First-principles data

With r2SCAN, we obtain for intermetallic PaRe in #63 a conventional cell volume (Z = 4) of 168.7 Å³.
Calculations on potassium lead bismuth antimonide (K4Pb2Bi3Sb) in #8 with PBEsol yield a cell volume (Z = 2) of 839.1 Å³ and a volume per atom of 41.95 Å³.
Calculations on thallium indium scandium oxide (Tl3InSc4O8) in #6 with r2SCAN yield a cell volume V (Z = 1) of 284.4 Å³.
With r2SCAN, we obtain for Ga6N2P2BiSb in #1 a cell volume of 233.3 Å³, a number of atoms in the cell of 12 and a volume per atom of 19.44 Å³.